At the SevenNet-0 (machine-learned potential) level, monoclinic ordered Hf0.5Ti0.5MoSi4 (P2, no. 3) shows a unit cell volume of 173.2 Å³ and a number of atoms in the cell of 12.
According to r2SCAN, FeN2 (Pnnm) (remark: doubtful: it relaxed to a cell whose proportions differ from the given one's by over 8%) has a volume of the unit cell (6 atoms) of 48.22 Å³ and a volume per atom of 8.037 Å³.
At the GFN1-xTB (tight binding) level, tetragonal Ga5NP4 (I-4, no. 82) shows a volume of the unit cell of 407.5 Å³, a number of atoms in the cell of 20 and a volume per atom of 20.38 Å³.
At the PBEsol level, RbKHgSb (P-6m2) shows a volume of the conventional unit cell (Z = 2) of 297.3 Å³.
According to PET-OMAD-S (machine-learned potential), tetragonal InIr2Zr (I4/mmm, no. 139) has a unit cell volume of 134.2 Å³ and a number of formula units Z of 2.
According to r2SCAN+U, Ag3Ni2F7 (I4/mmm) has a volume of the conventional unit cell of 310.6 Å³, a number of formula units Z of 2 and a volume per atom of 12.94 Å³.
According to r2SCAN, cubic SnInAu6 (Fm-3m, no. 225) has a conventional cell volume (Z = 4) of 598.6 Å³.
According to rigid-ion Morse (force field), tetragonal TiAl2BaO6 (P4/mmm, no. 123) has a cell volume V (Z = 1) of 107.4 Å³ and a volume per atom of 10.74 Å³.